DFT results

Formula, Space group, Theory, Result
RbBiO2, R-3m, MACE-MPA-0 (machine-learned potential), volume of the unit cell (hexagonal axes) 231.6 Å³; number of atoms in the cell 12
AgCdVO4, I-4, DFT-r2SCAN, cell volume V 236.2 Å³; number of formula units Z 2
Y2O3, R-3c, DFT-PBE, volume of the unit cell (hexagonal axes) 443.3 Å³; number of atoms in the cell 30
Mg3V5O8, C222, r2SCAN+U, unit-cell volume (Z = 2) 314.6 Å³
CaCuP, P6̄m2, DFT-r2SCAN, unit cell volume (3 atoms) 55.56 Å³
Nb4CN3, Amm2, DFT-r2SCAN, unit cell volume 176.0 Å³; number of atoms in the cell 16; volume per atom 11.00 Å³
SrCaCoN₂, C2/m, DFT-r2SCAN, volume of the conventional unit cell (Z = 4) 342.0 Å³; volume per atom 17.10 Å³
In₃Ga, Pm3̄m, DFT-r2SCAN, volume of the conventional unit cell 96.46 Å³; number of formula units Z 1